First-principles data

Ba$_{4}$AgAu$_{3}$Sb$_{4}$ in C2; r2SCAN; mean distance from Ag to its 3 nearest neighbours: 2.766 Å; mean distance from Au to its 3 nearest neighbours: 2.759 Å
Ba2Y2Zn3Ag5 in P1; r2SCAN; mean distance from Ag to its 3 nearest neighbours: 2.747 Å